Compound; Space group; Method; Result
Li2NiFeO4 (lithium nickel iron oxide); P2/m, no. 10; DFT (r2SCAN); conventional cell volume (Z = 1) 69.68 Å³
Na2MgSi (sodium magnesium silicide); P6_3/mmc, no. 194; DFT (PBE); volume of the unit cell (8 atoms) 191.2 Å³
Ruddlesden-Popper Zr2Ba3S7; P4_2/mnm, no. 136; DFT (LDA); "unit cell volume 1213 Å³; number of formula units Z 4"
Ba2Pd3O5 (barium palladium oxide); Cmmm, no. 65; DFT (PBEsol); "cell volume 311.7 Å³; number of formula units Z 2"
Cs2PdClF3; Amm2; DFT (r2SCAN); "cell volume 366.2 Å³; number of formula units Z 2"
ZnSr2SiS5; P2_1/c, no. 14; DFT (r2SCAN); "cell volume (Z = 8) 1671 Å³; volume per atom 23.21 Å³"
V2RuIrRh8 intermetallic; C2/m, no. 12; vdW-DF-cx; "unit cell volume (Z = 2) 325.2 Å³; volume per atom 13.55 Å³"
Pb5CdS6; C2/m; hybrid DFT (HSE06); unit cell volume (Z = 2) 614.4 Å³
KLiF2; I-42d; r2SCAN0; volume of the unit cell (16 atoms) 217.3 Å³
V3B4; Immm; DFT (r2SCAN); "cell volume V 118.0 Å³; number of formula units Z 2"
LuGaS2 (lutetium gallium sulfide); P6_3/mmc, no. 194; hybrid DFT (HSE06); "volume of the conventional unit cell 186.0 Å³; number of formula units Z 2"
SrLa3Al8; P3m1; PET-MAD-S 1.6 (machine-learned potential); "cell volume V 274.0 Å³; number of formula units Z 1"